| compound | space group | theory | remark | result |
|---|---|---|---|---|
| MgS2 | Pnnm | PBEsol | - | conventional cell volume (Z = 2) 114.5 Å³; volume per atom 19.09 Å³ |
| orthorhombic Ag2SiSe3 | Cmc21, #36 | r2SCAN+rVV10 | - | conventional cell volume 579.8 Å³; number of atoms in the cell 24 |
| tetragonal intermetallic NbWMn6 | P4/mmm, #123 | r²SCAN | - | conventional cell volume 118.5 Å³; number of formula units Z 1 |
| orthorhombic intermetallic HoCuAl2 | Cmcm, #63 | PBEsol | - | conventional cell volume 279.0 Å³; number of formula units Z 4 |
| orthorhombic scandium iron oxide (ScFeO3) | Amm2, #38 | PBEsol | not the ground state | conventional cell volume (Z = 2) 123.4 Å³ |
| tetragonal rubidium gold iodide (Rb2AuI) | P4/mmm, #123 | HSE06 | - | conventional cell volume 163.8 Å³; number of atoms in the cell 4 |
| orthorhombic potassium aluminum hydride (KAlH2) | Cmcm, #63 | PET-OMat-S (machine-learned potential) | - | conventional cell volume (16 atoms) 316.4 Å³ |
| orthorhombic intermetallic Hg2Cd | Pnnm, #58 | r²SCAN | - | conventional cell volume (Z = 2) 145.4 Å³ |
| L12 Zn3Ti | - | PBEsol | - | conventional cell volume (Z = 1) 57.34 Å³ |
| orthorhombic intermetallic Au2InSn | Pmmn, #59 | PET-OMAD-S (machine-learned potential) | - | conventional cell volume (Z = 2) 176.8 Å³ |
| hexagonal tantalum diphosphide (TaP2) | P6/mmm, #191 | PBEsol | - | conventional cell volume (3 atoms) 42.85 Å³ |
| monoclinic copper mercury plutonium oxide (CuHgPuO5) | C2/c, #15 | r2SCAN+U | - | conventional cell volume 483.8 Å³; number of atoms in the cell 32 |